{"compound": "olivine-type NaLuSiO4", "method": "DFT (r2SCAN)", "mean phonon frequency ⟨ω⟩ for Na atoms [cm-1]": 213, "mean phonon frequency ⟨ω⟩ for Lu atoms [cm-1]": 138, "mean phonon frequency ⟨ω⟩ for Si atoms [cm-1]": 588, "mean phonon frequency ⟨ω⟩ for O atoms [cm-1]": 481}
{"compound": "MgPdPt2O6", "space_group": "Cmmm", "method": "DFT (r2SCAN)", "mean phonon frequency ⟨ω⟩ for Mg atoms [cm-1]": 240, "mean phonon frequency ⟨ω⟩ for Pd atoms [cm-1]": 222, "mean phonon frequency ⟨ω⟩ for Pt atoms [cm-1]": 203, "mean phonon frequency ⟨ω⟩ for O atoms [cm-1]": 528}